{"formula": "Zn2SrSb2", "sg": "#115", "xc": "DFT-LDA", "unit cell volume [Å³]": 126.5, "number of atoms in the cell": 5}
{"formula": "double perovskite Ba2MgWO6", "sg": "Fm-3m", "xc": "PET-OMat-S (machine-learned potential)", "unit cell volume [Å³]": 557.2, "number of formula units Z": 4}
{"formula": "VBaSb2", "sg": "#139", "xc": "DFT (PBEsol)", "unit cell volume [Å³]": 451.8, "number of atoms in the cell": 16, "volume per atom [Å³]": 28.24}
{"formula": "Au4PdIr3La8", "sg": "#166", "xc": "DFT (r2SCAN)", "unit cell volume (hexagonal axes) [Å³]": 1351, "number of atoms in the cell": 48}
{"formula": "BiAgMg", "sg": "#129", "xc": "DFT (PBEsol)", "unit cell volume [Å³]": 138.4, "number of atoms in the cell": 6}
{"formula": "Ti2SiC", "sg": "P63/mmc", "xc": "DFT (r2SCAN)", "unit cell volume (8 atoms) [Å³]": 103.4}
{"formula": "Hg6Cd4TeS3Se6", "sg": "#6", "xc": "MACE-MPA-0 (machine-learned potential)", "unit cell volume [Å³]": 602.6, "number of atoms in the cell": 20}
{"formula": "Al3InN4", "sg": "#156", "xc": "DFT (r2SCAN)", "unit cell volume [Å³]": 92.98, "number of atoms in the cell": 8}
{"formula": "WNb3", "sg": "#225", "xc": "DFT (r2SCAN)", "unit cell volume [Å³]": 277.6, "number of atoms in the cell": 16, "volume per atom [Å³]": 17.35}
{"formula": "zircon-type lutetium orthovanadate", "sg": "#141", "xc": "optB86b-vdW", "unit cell volume (Z = 4) [Å³]": 308.4}
{"formula": "MoZr4N4", "sg": "#87", "xc": "PET-OMAD-S (machine-learned potential)", "unit cell volume (18 atoms) [Å³]": 224.0, "volume per atom [Å³]": 12.44}
{"formula": "PdAg2CaF6", "sg": "#12", "xc": "DFT (r2SCAN)", "unit cell volume (20 atoms) [Å³]": 292.0}
{"formula": "Zn3In3Si2TaO14", "sg": "#150", "xc": "hybrid DFT (HSE06)", "unit cell volume (23 atoms) [Å³]": 282.9}
{"formula": "calcium ferrite", "sg": "#62", "xc": "r²SCAN+U", "unit cell volume [Å³]": 298.8, "number of atoms in the cell": 28, "volume per atom [Å³]": 10.67}
{"formula": "half-Heusler MgLiP", "xc": "PET-OMat-S (machine-learned potential)", "unit cell volume (12 atoms) [Å³]": 216.6}
{"formula": "Zn4KP3", "sg": "#166", "xc": "DFT (r2SCAN)", "unit cell volume (hexagonal axes) [Å³]": 477.5, "number of atoms in the cell": 24}
{"formula": "Ag2PdMg4", "sg": "#166", "xc": "hybrid DFT (HSE06)", "unit cell volume (hexagonal axes) [Å³]": 408.4, "number of formula units Z": 3}
{"formula": "HgCs2S2", "sg": "#139", "xc": "hybrid DFT (HSE06)", "unit cell volume [Å³]": 441.4, "number of atoms in the cell": 10, "volume per atom [Å³]": 44.14}
{"formula": "CuNiLa2Ge4", "sg": "#38", "xc": "SevenNet-0 (machine-learned potential)", "unit cell volume (Z = 2) [Å³]": 320.6}
{"formula": "In3B5N8", "sg": "P3m1", "xc": "PBE+D3(BJ)", "unit cell volume (16 atoms) [Å³]": 183.2}
{"formula": "tungsten oxytetrachloride", "sg": "#79", "xc": "r²SCAN+rVV10", "unit cell volume (12 atoms) [Å³]": 277.1, "volume per atom [Å³]": 23.09}
{"formula": "Mg3Lu", "sg": "#225", "xc": "DFT (r2SCAN)", "unit cell volume [Å³]": 378.1, "number of formula units Z": 4, "volume per atom [Å³]": 23.63}
{"formula": "CuAsSe", "sg": "Pnma", "xc": "DFT (r2SCAN)", "unit cell volume [Å³]": 257.2, "number of formula units Z": 4, "volume per atom [Å³]": 21.43}
{"formula": "CuTa2", "sg": "#140", "xc": "PET-OMat-S (machine-learned potential)", "unit cell volume [Å³]": 193.3, "number of formula units Z": 4}
{"formula": "Fe3Al4", "sg": "I4/mmm", "xc": "DFT (r2SCAN)", "unit cell volume (14 atoms) [Å³]": 178.1}
{"formula": "In3GaP2Sb2", "sg": "Pmm2", "xc": "optPBE-vdW", "unit cell volume [Å³]": 240.2, "number of formula units Z": 1}
{"formula": "Ca2SrN2", "sg": "#164", "xc": "PET-MAD-S 1.6 (machine-learned potential)", "unit cell volume [Å³]": 92.74, "number of formula units Z": 1}
{"formula": "ZrSi2O6", "sg": "#21", "xc": "DFT (PBE)", "unit cell volume [Å³]": 314.0, "number of formula units Z": 2, "volume per atom [Å³]": 17.45}
{"formula": "Al2In3PAs4", "sg": "#44", "xc": "MACE-MPA-0 (machine-learned potential)", "unit cell volume (20 atoms) [Å³]": 526.5}
{"formula": "Sr8RuIr3", "sg": "Pm-3m", "xc": "rVV10", "unit cell volume (12 atoms) [Å³]": 385.3}
{"formula": "LiSiB", "sg": "#186", "xc": "hybrid DFT (HSE06)", "unit cell volume [Å³]": 61.32, "number of formula units Z": 2, "volume per atom [Å³]": 10.22}
{"formula": "lead zirconate", "sg": "#167", "xc": "DFT (PBEsol)", "unit cell volume (hexagonal axes, 30 atoms) [Å³]": 419.1}